DFT results

InBi₂AgS₅ in #36, holes | r²SCAN + spin-orbit coupling (remark: The undoped crystal's own electrons and holes change the coefficient by 10 μV/K or more up to 10¹⁸ per cm³ at 900 K, and the second set's often at heavier doping and lower temperature too. Those values hang on the gap, and on giving electrons and holes the same relaxation time. r2SCAN usually makes a gap too narrow. HSE06 gives these bands a gap of 1.51 eV) | Seebeck coefficient α for a doping density of 1e+18/cm³ at 900 K 407 μV/K | Seebeck coefficient α for a doping density of 1e+19/cm³ at 900 K 490 μV/K | Seebeck coefficient α for a doping density of 1e+20/cm³ at 900 K 297 μV/K | Seebeck coefficient α for a doping density of 1e+21/cm³ at 900 K 105 μV/K
Pb4SeBr6 in Imm2, electrons | HSE06 + spin-orbit coupling | Seebeck coefficient α for a doping density of 1e+18/cm³ at 900 K -624 μV/K | Seebeck coefficient α for a doping density of 1e+19/cm³ at 900 K -426 μV/K | Seebeck coefficient α for a doping density of 1e+20/cm³ at 900 K -236 μV/K | Seebeck coefficient α for a doping density of 1e+21/cm³ at 900 K -73 μV/K
neodymium oxysulfide (Nd₂O₂S) in #164, electron carriers | DFT-HSE06 | Seebeck coefficient α for a doping density of 1e+18/cm³ at 900 K -643 μV/K | Seebeck coefficient α for a doping density of 1e+19/cm³ at 900 K -445 μV/K | Seebeck coefficient α for a doping density of 1e+20/cm³ at 900 K -253 μV/K | Seebeck coefficient α for a doping density of 1e+21/cm³ at 900 K -102 μV/K
pseudowollastonite-type barium germanate in #15, holes | HSE06 + spin-orbit coupling (remark: The holes are so heavy that they may hop rather than move in bands, which the calculation assumes) | Seebeck coefficient α for a doping density of 1e+18/cm³ at 900 K 851 μV/K | Seebeck coefficient α for a doping density of 1e+19/cm³ at 900 K 653 μV/K | Seebeck coefficient α for a doping density of 1e+20/cm³ at 900 K 454 μV/K | Seebeck coefficient α for a doping density of 1e+21/cm³ at 900 K 257 μV/K
tin sesquioxide (Sn₂O₃) in #12, electron carriers | HSE06 + spin-orbit coupling | Seebeck coefficient α for a doping density of 1e+18/cm³ at 900 K -574 μV/K | Seebeck coefficient α for a doping density of 1e+19/cm³ at 900 K -377 μV/K | Seebeck coefficient α for a doping density of 1e+20/cm³ at 900 K -195 μV/K | Seebeck coefficient α for a doping density of 1e+21/cm³ at 900 K -97 μV/K
calcium stannate (CaSnO₃) in #74, holes | HSE06 + spin-orbit coupling | Seebeck coefficient α for a doping density of 1e+18/cm³ at 900 K 854 μV/K | Seebeck coefficient α for a doping density of 1e+19/cm³ at 900 K 656 μV/K | Seebeck coefficient α for a doping density of 1e+20/cm³ at 900 K 458 μV/K | Seebeck coefficient α for a doping density of 1e+21/cm³ at 900 K 266 μV/K
strontium titanate (SrTiO₃) in #167, electron carriers | r²SCAN + spin-orbit coupling | Seebeck coefficient α for a doping density of 1e+18/cm³ at 900 K -761 μV/K | Seebeck coefficient α for a doping density of 1e+19/cm³ at 900 K -563 μV/K | Seebeck coefficient α for a doping density of 1e+20/cm³ at 900 K -366 μV/K | Seebeck coefficient α for a doping density of 1e+21/cm³ at 900 K -176 μV/K
IrAsS₄ in #12, electron carriers | HSE06 + spin-orbit coupling | Seebeck coefficient α for a doping density of 1e+18/cm³ at 900 K -447 μV/K | Seebeck coefficient α for a doping density of 1e+19/cm³ at 900 K -317 μV/K | Seebeck coefficient α for a doping density of 1e+20/cm³ at 900 K -154 μV/K | Seebeck coefficient α for a doping density of 1e+21/cm³ at 900 K -86 μV/K
neodymium arsenate (NdAsO₄) in #88, holes | DFT-HSE06 | Seebeck coefficient α for a doping density of 1e+18/cm³ at 900 K 888 μV/K | Seebeck coefficient α for a doping density of 1e+19/cm³ at 900 K 690 μV/K | Seebeck coefficient α for a doping density of 1e+20/cm³ at 900 K 492 μV/K | Seebeck coefficient α for a doping density of 1e+21/cm³ at 900 K 295 μV/K
SrGa2As2 in P2/m, electrons | HSE06 + spin-orbit coupling | Seebeck coefficient α for a doping density of 1e+18/cm³ at 900 K -526 μV/K | Seebeck coefficient α for a doping density of 1e+19/cm³ at 900 K -363 μV/K | Seebeck coefficient α for a doping density of 1e+20/cm³ at 900 K -221 μV/K | Seebeck coefficient α for a doping density of 1e+21/cm³ at 900 K -104 μV/K
C₂H₃CuN₄S in #14, holes | r²SCAN + spin-orbit coupling (remark: The holes are so heavy that they may hop rather than move in bands, which the calculation assumes) | Seebeck coefficient α for a doping density of 1e+18/cm³ at 900 K 876 μV/K | Seebeck coefficient α for a doping density of 1e+19/cm³ at 900 K 678 μV/K | Seebeck coefficient α for a doping density of 1e+20/cm³ at 900 K 479 μV/K | Seebeck coefficient α for a doping density of 1e+21/cm³ at 900 K 280 μV/K
BeHg₄Se₅ in #82, holes | HSE06 + spin-orbit coupling | Seebeck coefficient α for a doping density of 1e+18/cm³ at 900 K -73 μV/K | Seebeck coefficient α for a doping density of 1e+19/cm³ at 900 K 417 μV/K | Seebeck coefficient α for a doping density of 1e+20/cm³ at 900 K 266 μV/K | Seebeck coefficient α for a doping density of 1e+21/cm³ at 900 K 115 μV/K